Computed values

Mo3Al2Si4 (C222), spin-orbit: if heavy / r²SCAN with the coupling to phonons / γ (r2SCAN, with SOC correction if any) 14.45 mJ/(mol K²)